Computed values

formula & space group & theory & volume [Å³ per atom] \\
\hline
Ga$_{6}$P$_{3}$SbAs$_{2}$ & Cm & PET-MAD-S 1.6 (machine-learned potential) & 22 \\
TiIrBi & F-43m & HSE06 & 20 \\